First-principles data

compound & symmetry & method & states at the Fermi level [per eV per atom] \\
\hline
Rh2 Sn1 Sr2 & C2/c & DFT (r2SCAN) & 0.45 \\